First-principles data

Compound & Space group & Functional & Bulk elastic modulus [GPa] \\
\hline
FeMnSi2Zr & I-4m2 & r2SCAN & 136 \\
CaO3Se & Pnma & r2SCAN+rVV10 & 72 \\
CoPtZn2 & Fm-3m & r2SCAN & 161 \\
Co2Sn5Y4 & C2/m & r2SCAN & 73 \\